{"formula": "Zr0.938Mn0.062O2", "sg": "P21/c", "case": "random alloy", "xc": "r2SCAN", "energy of formation [eV per atom]": -3.61}
{"formula": "ScLa2Y", "sg": "P4/mmm", "xc": "HSEsol", "remark": "without LO-TO splitting", "top optical phonon [cm⁻¹]": 163}